Compound & Space group & Theory & Result \\
\hline
HfZrSbAs & #164 & r2SCAN meta-GGA & N_5d(E$_{F}$) of Hf in states/(eV·Hf atom) 0.47; N_4d(E$_{F}$) of Zr in states/(eV·Zr atom) 0.45; N_5s(E$_{F}$) of Sb in states/(eV·Sb atom) 0.005; N_5p(E$_{F}$) of Sb in states/(eV·Sb atom) 0.035; N_4s(E$_{F}$) of As in states/(eV·As atom) 0.001; N_4p(E$_{F}$) of As in states/(eV·As atom) 0.023 \\
Cu$_{2}$CoTi$_{3}$S$_{8}$ & #166 & r2SCAN meta-GGA & N_3d(E$_{F}$) of Cu in states/(eV·Cu atom) 0.096; N_3d(E$_{F}$) of Co in states/(eV·Co atom) 0.84; N_3d(E$_{F}$) of Ti in states/(eV·Ti atom) 0.90; N_3p(E$_{F}$) of S in states/(eV·S atom) 0.13 \\
Ba$_{2}$In$_{2}$Sn$_{2}$As & #12 & r2SCAN meta-GGA & N_5d(E$_{F}$) of Ba in states/(eV·Ba atom) 0.15; N_5s(E$_{F}$) of In in states/(eV·In atom) 0.071; N_5p(E$_{F}$) of In in states/(eV·In atom) 0.19; N_5s(E$_{F}$) of Sn in states/(eV·Sn atom) 0.019; N_5p(E$_{F}$) of Sn in states/(eV·Sn atom) 0.27; N_4s(E$_{F}$) of As in states/(eV·As atom) 0.004 \\
γ-MoNi$_{3}$ & - & r2SCAN meta-GGA & N_4d(E$_{F}$) of Mo in states/(eV·Mo atom) 1.05; N_3d(E$_{F}$) of Ni in states/(eV·Ni atom) 0.56 \\
HfPd$_{6}$Ge & #65 & r2SCAN meta-GGA & N_5d(E$_{F}$) of Hf in states/(eV·Hf atom) 0.26; N_4d(E$_{F}$) of Pd in states/(eV·Pd atom) 0.13; N_4s(E$_{F}$) of Ge in states/(eV·Ge atom) 0.027; N_4p(E$_{F}$) of Ge in states/(eV·Ge atom) 0.42 \\
Ba2Sr & Cm & r2SCAN meta-GGA & N_5d(E$_{F}$) of Ba in states/(eV·Ba atom) 0.38; N_4d(E$_{F}$) of Sr in states/(eV·Sr atom) 0.25 \\
TiCoGe$_{2}$ & #55 & r2SCAN meta-GGA & N_3d(E$_{F}$) of Ti in states/(eV·Ti atom) 0.98; N_3d(E$_{F}$) of Co in states/(eV·Co atom) 0.84; N_4s(E$_{F}$) of Ge in states/(eV·Ge atom) 0.033; N_4p(E$_{F}$) of Ge in states/(eV·Ge atom) 0.16 \\
Ni5Pd5Pt2 & C2/m & r2SCAN meta-GGA & N_3d(E$_{F}$) of Ni in states/(eV·Ni atom) 1.42; N_4d(E$_{F}$) of Pd in states/(eV·Pd atom) 0.61; N_5d(E$_{F}$) of Pt in states/(eV·Pt atom) 0.59 \\
Ni15SnSb4 & P4/mmm & r2SCAN meta-GGA & N_3d(E$_{F}$) of Ni in states/(eV·Ni atom) 0.87; N_5s(E$_{F}$) of Sn in states/(eV·Sn atom) 0.018; N_5p(E$_{F}$) of Sn in states/(eV·Sn atom) 0.27; N_5s(E$_{F}$) of Sb in states/(eV·Sb atom) 0.019; N_5p(E$_{F}$) of Sb in states/(eV·Sb atom) 0.57 \\
Sc3Zr2Ni2 & C2/m & r2SCAN meta-GGA & N_3d(E$_{F}$) of Sc in states/(eV·Sc atom) 0.70; N_4d(E$_{F}$) of Zr in states/(eV·Zr atom) 1.05; N_3d(E$_{F}$) of Ni in states/(eV·Ni atom) 0.32 \\
MgFePd$_{4}$Ga$_{2}$ & #123 & r2SCAN meta-GGA & N_3d(E$_{F}$) of Fe in states/(eV·Fe atom) 1.01; N_4d(E$_{F}$) of Pd in states/(eV·Pd atom) 0.28; N_4s(E$_{F}$) of Ga in states/(eV·Ga atom) 0.062; N_4p(E$_{F}$) of Ga in states/(eV·Ga atom) 0.49 \\
Sr2Zn2Sn3 & Cmcm & r2SCAN meta-GGA & N_4d(E$_{F}$) of Sr in states/(eV·Sr atom) 0.28; N_3d(E$_{F}$) of Zn in states/(eV·Zn atom) 0.008; N_5s(E$_{F}$) of Sn in states/(eV·Sn atom) 0.026; N_5p(E$_{F}$) of Sn in states/(eV·Sn atom) 0.29 \\
Ta$_{3}$Co$_{8}$Al & #156 & r2SCAN meta-GGA & N_5d(E$_{F}$) of Ta in states/(eV·Ta atom) 0.93; N_3d(E$_{F}$) of Co in states/(eV·Co atom) 1.11; N_3p(E$_{F}$) of Al in states/(eV·Al atom) 0.22 \\
NbFeGe & #38 & r2SCAN meta-GGA & N_4d(E$_{F}$) of Nb in states/(eV·Nb atom) 0.70; N_3d(E$_{F}$) of Fe in states/(eV·Fe atom) 0.65; N_4s(E$_{F}$) of Ge in states/(eV·Ge atom) 0.011; N_4p(E$_{F}$) of Ge in states/(eV·Ge atom) 0.11 \\
ZrPS & #71 & r2SCAN meta-GGA & N_4d(E$_{F}$) of Zr in states/(eV·Zr atom) 0.29; N_3p(E$_{F}$) of P in states/(eV·P atom) 0.14; N_3p(E$_{F}$) of S in states/(eV·S atom) 0.062 \\
Fe$_{3}$Co & #10 & r2SCAN meta-GGA & N_3d(E$_{F}$) of Fe in states/(eV·Fe atom) 0.28; N_3d(E$_{F}$) of Co in states/(eV·Co atom) 0.16 \\
SmAuGe & P63mc & r2SCAN meta-GGA & N_5d(E$_{F}$) of Sm in states/(eV·Sm atom) 0.42; N_5d(E$_{F}$) of Au in states/(eV·Au atom) 0.032; N_4s(E$_{F}$) of Ge in states/(eV·Ge atom) 0.008; N_4p(E$_{F}$) of Ge in states/(eV·Ge atom) 0.090 \\
Ti$_{3}$Ir$_{4}$Al$_{8}$ & #225 & r2SCAN meta-GGA & N_3d(E$_{F}$) of Ti in states/(eV·Ti atom) 0.79; N_5d(E$_{F}$) of Ir in states/(eV·Ir atom) 0.22; N_3p(E$_{F}$) of Al in states/(eV·Al atom) 0.15 \\
Y$_{3}$NiAu & #12 & r2SCAN meta-GGA & N_4d(E$_{F}$) of Y in states/(eV·Y atom) 1.13; N_3d(E$_{F}$) of Ni in states/(eV·Ni atom) 0.40; N_5d(E$_{F}$) of Au in states/(eV·Au atom) 0.078 \\
BaMg$_{9}$Au$_{3}$ & #12 & r2SCAN meta-GGA & N_5d(E$_{F}$) of Ba in states/(eV·Ba atom) 1.50; N_5d(E$_{F}$) of Au in states/(eV·Au atom) 0.076 \\
Sr3NiAs2 & Pnma & r2SCAN+rVV10 & N_4d(E$_{F}$) of Sr in states/(eV·Sr atom) 0.059; N_3d(E$_{F}$) of Ni in states/(eV·Ni atom) 0.15; N_4s(E$_{F}$) of As in states/(eV·As atom) 0.002; N_4p(E$_{F}$) of As in states/(eV·As atom) 0.039 \\
Y$_{3}$Ni$_{8}$Pt & #160 & r2SCAN meta-GGA & N_4d(E$_{F}$) of Y in states/(eV·Y atom) 0.37; N_3d(E$_{F}$) of Ni in states/(eV·Ni atom) 0.66; N_5d(E$_{F}$) of Pt in states/(eV·Pt atom) 0.31 \\
Sr$_{2}$Pt$_{3}$Zn$_{4}$Sn & #115 & r2SCAN meta-GGA & N_4d(E$_{F}$) of Sr in states/(eV·Sr atom) 0.29; N_5d(E$_{F}$) of Pt in states/(eV·Pt atom) 0.18; N_3d(E$_{F}$) of Zn in states/(eV·Zn atom) 0.007; N_5s(E$_{F}$) of Sn in states/(eV·Sn atom) 0.047; N_5p(E$_{F}$) of Sn in states/(eV·Sn atom) 0.48 \\
RbNa$_{2}$Si$_{17}$ & #227 & r2SCAN meta-GGA & N_3p(E$_{F}$) of Si in states/(eV·Si atom) 0.19 \\